First-principles data

Q: What does DFT (r2SCAN) give for trigonal IrPdCaO6 (P-31c, no. 163)?
A: The magnetization M is 0.00 μB/atom.

Task: estimate the r2SCAN+U result for orthorhombic VMg14SrO16 (Pmmm, no. 47).
Answer: magnetization M 0.00 μB/atom